Computed values

crystal; space group; functional; remark; result
RhCu2Al4; Cmmm; BEEF-vdW; -; "unit cell volume 206.3 Å³; number of formula units Z 2; volume per atom 14.74 Å³"
CdI2-type PtSe2; -; r²SCAN+rVV10; doubtful: it relaxed to a cell whose proportions differ from the given one's by over 8%; "cell volume 63.79 Å³; number of formula units Z 1"
NbBr4; C2/m, #12; r²SCAN+D4; -; conventional cell volume (20 atoms) 591.6 Å³
CuLi3; Fm-3m, #225; rMS-RPBEl; -; unit cell volume (16 atoms) 251.7 Å³
CdSiCl6; R-3; SG4; -; volume of the conventional unit cell (hexagonal axes, 24 atoms) 529.0 Å³
Zn2Cd4S3Se3; P3m1, #156; r²SCAN; -; "cell volume V 300.5 Å³; number of formula units Z 1"
AlCd2Li2; R-3m, #166; r²SCAN; -; "unit cell volume (hexagonal axes) 267.3 Å³; number of formula units Z 3"
C6H13O3P; P21/m; r²SCAN+rVV10; -; "unit cell volume 375.8 Å³; number of atoms in the cell 46"
K4IBr3; Pm-3m, #221; r²SCAN+rVV10; -; "cell volume 297.8 Å³; number of formula units Z 1"
SnSb; P4/mmm, #123; PET-OMat-S (machine-learned potential); -; "conventional cell volume 59.02 Å³; number of formula units Z 1; volume per atom 29.51 Å³"
GeO; P212121, #19; r²SCAN; -; "volume of the unit cell 246.7 Å³; number of atoms in the cell 16"
GeO2; I4/m, #87; SevenNet-0+D3(BJ) (machine-learned potential); -; "unit cell volume (24 atoms) 281.2 Å³; volume per atom 11.72 Å³"
CuSe2; R-3m, #166; r²SCAN; -; "unit cell volume (hexagonal axes) 186.3 Å³; number of formula units Z 3"
NaGe2VO6; C2/c; r²SCAN+U; -; "unit cell volume 463.2 Å³; number of atoms in the cell 40"
Ga4Te5Se; P1; GGA-PBEsol; -; "unit-cell volume 296.9 Å³; number of atoms in the cell 10"
FeSrF6; R-3, #148; GGA-PBEsol; doubtful: two programs disagree under PBEsol; "unit-cell volume (hexagonal axes) 399.3 Å³; number of formula units Z 3"
YInTe2; P4/mmm, #123; GGA-PBEsol; -; unit cell volume (Z = 1) 111.4 Å³
antifluorite Li2Se; -; PBE+D4; -; "cell volume 209.6 Å³; number of atoms in the cell 12"
BaSnWO6; P312; CHGNet 0.3.0+D3(BJ) (machine-learned potential); -; "unit cell volume 143.4 Å³; number of formula units Z 1"
Pb3Sr2BaSe4S2; C2, #5; r²SCAN0; -; "volume of the unit cell 720.7 Å³; number of formula units Z 2; volume per atom 30.03 Å³"
InZrSb2; Amm2, #38; GGA-PBEsol; -; unit cell volume (Z = 2) 193.4 Å³
TiPbCu2O4; I-4m2, #119; GGA-PBE; -; "cell volume V (Z = 2) 211.3 Å³; volume per atom 13.21 Å³"
CsCl-type LaSb; -; MS-PBEl; -; "unit cell volume 61.52 Å³; number of atoms in the cell 2"
Ba3Ge2N2; P21/m, #11; r²SCAN+rVV10; -; "unit cell volume 358.1 Å³; number of atoms in the cell 14; volume per atom 25.58 Å³"